tetragonal BeCdSn$_2$As$_4$ in No. 121
functional: GW (G0W0 from r2SCAN)
calculated band gap: 0.67 eV

Ba2Y3Si2O8F5 in Pba2, electrons
functional: HSE06 + spin-orbit coupling
Seebeck coefficient at 900 K (doping 1e+18 per cm³): -556 μV/K
Seebeck coefficient at 900 K (doping 1e+19 per cm³): -359 μV/K
Seebeck coefficient at 900 K (doping 1e+20 per cm³): -172 μV/K
Seebeck coefficient at 900 K (doping 1e+21 per cm³): -27 μV/K

amorphous Co$_{73}$Zr$_5$B$_{22}$
functional: DFT-r2SCAN
remark: a learned potential made the glass
density: 8.173 g/cm³
formation energy: -0.024 eV/atom

thorium dioxide (111) (Fm$\bar{3}$m) on top of molybdenum ditelluride (0001) (P6$_3$/mmc), lattice match 2
functional: r2SCAN+rVV10
work of separation: 0.392 J/m²
shortest distance across: 3.14 Å
interface dipole: -0.0923 eV

4H-carborundum, defect pair of C-site P and a Si vacancy (P$_{\mathrm{C}}$–V$_{\mathrm{Si}}$)
functional: DFT-HSE06
remark: P_C–v_Si(-1) can rearrange into a lower defect; P_C–v_Si can rearrange into a lower defect
transition level above valence band (-1/-2): 2.59 eV
transition level below conduction band (-1/-2): 0.55 eV

tetragonal Sr$_2$Sc$_2$Sn$_2$O in No. 139
functional: DFT-r2SCAN
wavelength (dip in reflectance): 430 nm
reflectance (dip in reflectance): 38 %

orthorhombic GaNpO in No. 59
functional: DFT-HSE06
calculated band gap: 0.00 eV

monoclinic NaNiCo$_3$O$_8$ in No. 12
functional: DFT-HSE06
calculated band gap: 2.62 eV